Simulation summary

r2SCAN run on MoSi2 [Pnma], (102) surface, ending in Si over 2 Si finished: γ_surf = 2.13 J m⁻²
r2SCAN run on HfSi2O6 [Cm] finished: lowest optical phonon frequency at Γ (imaginary shown as negative) = 160.3 cm⁻¹, direction-averaged optical dielectric constant = 3.718, n∞ (orientational average) = 1.928
evGW@r2SCAN run on Ca4N2ClI [P-6m2], -1% uniaxial strain along [11-20] finished: calculated band gap = 4.15 eV
r2SCAN run on YRh3P2 [C2/m] finished: ε′(633 nm) = 5.7, Im(ε) at 633 nm = 24